{"compound": "triclinic TlSbSeS", "space_group": "P-1", "system": "(010) slab", "method": "the study of adsorption in HSE06+D4 (starting from r²SCAN+rVV10's structures)", "remark": "at this coverage", "HSE06+D4 adsorption energy of hydrogen [eV]": 1.08}
{"compound": "orthorhombic Ni3In2Sb", "space_group": "Cmcm", "system": "(021) slab", "method": "the study of adsorption in HSE06+D4 (starting from r²SCAN's structures)", "HSE06+D4 adsorption energy of hydrogen [eV]": -0.49, "HSE06+D4 adsorption energy of sulfur [eV]": -1.28, "HSE06+D4 adsorption energy difference (H minus S) [eV]": 0.79}
{"compound": "orthorhombic LaYPd4", "space_group": "Cmcm", "system": "(150) slab", "method": "the study of adsorption in HSE06+D4 (starting from r²SCAN's structures)", "HSE06+D4 adsorption energy of hydrogen [eV]": -1.06, "CO adsorption energy (HSE06+D4) [eV]": -1.74, "E_ads(H) − E_ads(CO) (HSE06+D4) [eV]": 0.68}
{"compound": "orthorhombic ordered Ga0.2Al0.8Sb", "space_group": "Imm2", "system": "(100) slab", "method": "the study of adsorption in HSE06+D4 (starting from r²SCAN+rVV10's structures)", "HSE06+D4 adsorption energy of hydrogen [eV]": 0.47}